Calculated properties

We ran PBEsol on the Mn-Ga-In compound MnGa2In6 [P-62m] (remark: doubtful: it relaxed to a cell whose proportions differ from the given one's by over 8%) and found that its cell volume V (9 atoms) is 195.5 Å³ and its volume per atom is 21.72 Å³.
When the cadmium lead sulfide CdPb4S5 [I4/mmm] is calculated with HSE06, the cell volume V (20 atoms) is 514.4 Å³ and the volume per atom is 25.72 Å³.
When the Sm-Co-Cu-Sn compound SmCoCu4Sn [Pnma] is calculated with PBE, the cell volume V is 438.8 Å³, the number of atoms in the cell is 28 and the volume per atom is 15.67 Å³.
We ran PBEsol on magnesium antimonide [Pn-3m] and found that its cell volume V (Z = 2) is 288.8 Å³.
We ran MACE-MPA-0 (machine-learned potential) on In2B2As3Sb [P1] (remark: doubtful: it relaxed to a cell whose proportions differ from the given one's by over 8%) and found that its cell volume V is 172.8 Å³ and its number of formula units Z is 1.
We ran r2SCAN on the Sc-Ti-Ni-Pd compound ScTiNi5Pd [P4/mmm] and found that its cell volume V is 99.96 Å³ and its number of formula units Z is 1.
We ran r2SCAN on HfTe [P-6m2] and found that its cell volume V is 46.70 Å³, its number of atoms in the cell is 2 and its volume per atom is 23.35 Å³.
When the Pt-Ag-Au compound PtAgAu4 [Cmc2_1] is calculated with r2SCAN, the cell volume V is 409.4 Å³, the number of formula units Z is 4 and the volume per atom is 17.06 Å³.